First-principles data

compound, symmetry, method, result
Sn5Ni3Sr2, Ibam, "r2SCAN+DMFT at 600 K with a fixed double counting, paramagnetic", energy gap from paramagnetic DMFT 0.0 eV; DMFT mass enhancement 1/Z 1.16; γ_DMFT per f.u. 11.5 mJ/(mol K²); maximum root-mean-square z component of the instantaneous local moment in DMFT 0.95 Bohr magnetons; largest screened local moment along one axis from paramagnetic DMFT 0.06 Bohr magnetons
SnSi5, I-4m2, WC, minimum optical phonon frequency ω_min at the Γ point (imaginary modes negative) 80.19 cm⁻¹